Calculated properties

BrClFRb3 in P21/m / r2SCAN+rVV10 shifted to the HSE06 gap / RI (long-wavelength limit) 1.55 / optical dielectric constant 2.40 / 589 nm refractive index 1.57 / long-wavelength refractive-index anisotropy 0.008 / optical birefringence at 589 nm 0.009 / Abbe number Vd 48
Cs2Na2Te4Ti in C222 / r2SCAN+rVV10 / formation energy -1.12 eV per atom
NbSbTi2 in Ama2 / PET-OMAD-S (machine-learned potential) / cell volume per atom 17.3 Å³/atom
Ga3N3OZn in P1 / r²SCAN / E_hull 32 meV/atom / cohesive energy of the solid 4.27 eV per atom / ρ 6.00 g/cm³
CoMn(PO4)2 in P21/m / r2SCAN+U / shear elastic modulus 48 GPa / elastic modulus (E) 116 GPa
Hg6S3Se2Te, isolated sheet / LDA (remark: doubtful) / E_vac − E_CBM 5.17 eV
CrErO6Te in P-31c / r2SCAN+U / electron effective mass m* 0.87 m_e
Co3NiPd2 in Imma / PBEsol (remark: doubtful: it relaxed to a cell whose proportions differ from the given one's by over 8%) / near-Fermi-level density of states (DOS, window half-width ≈ 0.4 eV) 1.183 states/eV per atom / electron spin polarization in an energy window around EF -72.11 % / maximum local spin moment 1.853 Bohr magnetons
rock-salt ScSe in Fm-3m, Ta substituting for Sc, 1 in 16 / r2SCAN-L / near-Fermi-level density of states (DOS, window half-width ≈ 0.4 eV) 0.640 states/eV per atom
InAl5P4Sb2 in P3m1 / LDA / near-Fermi-level density of states (DOS, window half-width ≈ 0.4 eV) 0.121 states/eV per atom
Ba3Fe2O9Rh in P63mc / r2SCAN+U / E_hull 0.0 meV/atom / ρ 6.36 g/cm³
BaMgO2 in Cmcm, Li on Mg's site, in the growth that favours it most / r2SCAN with HSE06 band edges (remark: further charges may be stable) / ΔEf(q = 0) with the Fermi energy at the VBM 0.77 eV / ΔEf(q = -1) with the Fermi energy at the VBM 1.86 eV